First-principles data

| Formula | Space group | Functional | Remark | Highest phonon wavenumber at q = 0 (without LO–TO splitting) [cm^-1] |
|---|---|---|---|---|
| Sn2Ni2Sr | #139 | DFT (PBEsol) | without LO-TO splitting | 230 |
| Ga4P3As | #160 | r2SCAN meta-GGA | without LO-TO splitting | 382 |